Computed values

We ran r2SCAN+D3(BJ) on LaSb₂O₄Br (No. 123) and found that its cell volume V (Z = 1) is 136.7 Å³.

When TiWAl (No. 187) is calculated with GGA-PBEsol, the cell volume V (Z = 1) is 46.68 Å³.